[DFT-r2SCAN] tetragonal Fe2Pr2O3Te2 (I4/mmm) (remark: 4f moments left out): net magnetic moment = 0.00 μB/formula unit
[r²SCAN+rVV10] rhombohedral Na3AsO3S (R3c): net magnetic moment = 0.00 μB/formula unit
[r²SCAN+U] tetragonal Fe2Nd2BaO7 (P42/mnm) (remark: 4f moments left out): net magnetic moment = 0.00 μB/formula unit
[DFT-HSE06] Cu2ScAlO4 (C2/m): net magnetic moment = 0.00 μB/formula unit
[r²SCAN+rVV10] HfGe2F8 (P-1): net magnetic moment = 0.00 μB/formula unit
[DFT-r2SCAN] AlHfBO5 (P-1): net magnetic moment = 0.00 μB/formula unit
[DFT-PBEsol] monoclinic CrTiHf2C4 (C2/m) (remark: another spin order may be lower): net magnetic moment = 1.33 μB/formula unit
[r²SCAN+rVV10] tetragonal ZnCdS2 (I-42d): net magnetic moment = 0.00 μB/formula unit
[r²SCANh] cubic Y27SbN26 (Fm-3m): net magnetic moment = 0.00 μB/formula unit
[LAK] cubic bismuth ferrite (remark: another spin order may be lower): net magnetic moment = 4.93 μB/formula unit
[DFT-r2SCAN] orthorhombic dicobalt silicide (Co2Si) (Pnma): net magnetic moment = 1.5 μB/formula unit
[r²SCAN+rVV10] monoclinic ScSbO4 (P2/c): net magnetic moment = 0.00 μB/formula unit
[r²SCAN+U] tetragonal Fe2LiF6 (P42nm): net magnetic moment = 0.00 μB/formula unit
[DFT-PBEsol] Au6Ni5 (Immm) (remark: doubtful: it relaxed to a cell whose proportions differ from the given one's by over 8%; another spin order may be lower): net magnetic moment = 1.36 μB/formula unit
[r²SCAN+rVV10] monoclinic V2CdO5Cl2 (C2/m): net magnetic moment = 0.00 μB/formula unit
[DFT-r2SCAN] Li4BiCuO6 (C2): net magnetic moment = 0.00 μB/formula unit
[r²SCAN+rVV10] orthorhombic TiGaAsO6 (Pna21): net magnetic moment = 0.00 μB/formula unit
[DFT-PBE] monoclinic Cr2NiTe4 (C2/m): net magnetic moment = 0.00 μB/formula unit
[DFT-r2SCAN] Mn2PtO6 (C2/m) (remark: the magnetic order is undecided): net magnetic moment = 0.00 μB/formula unit
[DFT-HSE06] orthorhombic HfI2Cl (Amm2): net magnetic moment = 0.00 μB/formula unit
[DFT-r2SCAN] monoclinic In2PtBa8 (C2/m): net magnetic moment = 1.63 μB/formula unit
[DFT-PBE] tetragonal BiTlPd2 (P4/nmm): net magnetic moment = 0.00 μB/formula unit
[DFT-PBE] filled skutterudite Fe4LaP12: net magnetic moment = 0.00 μB/formula unit
[DFT-r2SCAN] Ca6SiO8 (Fm-3m): net magnetic moment = 0.00 μB/formula unit
[DFT-r2SCAN] tetragonal mercuric fluoride (HgF2) (P42/mnm): net magnetic moment = 0.00 μB/formula unit
[DFT-HSE06] tetragonal Ag2SrGeS4 (I-42m): net magnetic moment = 0.00 μB/formula unit
[BEEF-vdW] Heusler GaVCo2: net magnetic moment = 2.0 μB/formula unit
[DFT-r2SCAN] trigonal Al3Mn4Ti2 (P-3m1): net magnetic moment = 0.00 μB/formula unit
[DFT-r2SCAN] Y5Si3 (P63/mcm): net magnetic moment = 0.00 μB/formula unit
[mBJ] orthorhombic Hf2FeKO6 (Amm2) (remark: another spin order may be lower): net magnetic moment = 5.0 μB/formula unit
[r²SCAN+rVV10] NiPdS3 (P21/m): net magnetic moment = 0.00 μB/formula unit
[WC] anti-ThCr2Si2-type BiGd2O2 (remark: other calculations of this phase find no net moment): net magnetic moment = 13.96 μB/formula unit